First-principles data

r²SCAN+rVV10 predicts that GeAsP (P1) has an E_form of 0.10 eV atom⁻¹.